Simulation summary

crystal; space group; method; result; lab value
bcc Li; -; PBEsol; "highest zone-centre vibration of the computed cell 337.0 cm⁻¹; Poisson's ratio (Hill average) 0.363"; Poisson's ratio 0.36 (bcc, 298 K)
NaH; Fm-3m; PBE; "highest zone-centre vibration of the computed cell 839.6 cm⁻¹; Poisson's ratio (Hill average) 0.175; longitudinal speed of sound in a polycrystal 5.901 km/s; transverse speed of sound in a polycrystal 3.702 km/s; elastic Debye temperature 501.9 K"; -
K1 O3 Ta1; Pm-3m; PBEsol; highest zone-centre vibration of the computed cell 919.5 cm⁻¹; -
InSn3; I4/mmm; PBEsol; highest zone-centre vibration of the computed cell 113.3 cm⁻¹; -